- F6KReTl in P-31c: r2SCAN meta-GGA cell volume 338.9 Å³, number of atoms in the cell 18
- NaCl-type ytterbium arsenide: HISS cell volume V (8 atoms) 203.8 Å³, volume per atom 25.48 Å³
- AlNbO4 (aluminum niobate) in Cmmm: r2SCAN meta-GGA volume of the conventional unit cell (Z = 2) 123.8 Å³, volume per atom 10.32 Å³
- FI2KSn in P21/m: HSE06+D3 volume of the unit cell (10 atoms) 330.1 Å³
- Ga2TeSe4 in I4/m: r2SCAN meta-GGA cell volume V (14 atoms) 375.7 Å³
- Ag3NbSe3Te in R3m: DFT (PBEsol) conventional cell volume (hexagonal axes) 689.2 Å³, number of atoms in the cell 24
- InGaSb2 in P3m1: r2SCAN meta-GGA cell volume V (4 atoms) 128.2 Å³, volume per atom 32.04 Å³
- Fe6GaZn in Fm-3m: r2SCAN meta-GGA volume of the unit cell 385.6 Å³, number of formula units Z 4
- Al8NiTi2 in P4/mmm: MACE-MPA-0 (machine-learned potential) cell volume V 167.6 Å³, number of atoms in the cell 11
- pyrochlore Bi2Sn2O7 in Fd-3m: HSE06+D3 cell volume 1166 Å³, number of atoms in the cell 88
- orthorhombic zinc monoarsenide: r2SCAN+D3 volume of the conventional unit cell (Z = 8) 304.3 Å³
- PbVO3 in P21/m: MACE-MPA-0 (machine-learned potential) (remark: doubtful: it relaxed to a cell whose proportions differ from the given one's by over 8%) cell volume V (10 atoms) 165.9 Å³
- ZrPdNiGe in F-43m: HSE06 hybrid DFT unit cell volume 243.8 Å³, number of atoms in the cell 16
- BaTiS3 in Pnma: r2SCAN+rVV10 cell volume V (20 atoms) 450.2 Å³
- Hf2MnO3 in P-62c: DFT (PBEsol) unit cell volume 141.1 Å³, number of formula units Z 2, volume per atom 11.76 Å³
- Ti(CO3)2 (titanium(IV) carbonate) in P63/mmc: r2SCAN+rVV10 volume of the conventional unit cell (18 atoms) 220.9 Å³